We ran r2SCAN on TaNb4Mo5 in P4/mmm and found that its volume of the unit cell is 166.9 Å³ and its number of formula units Z is 1.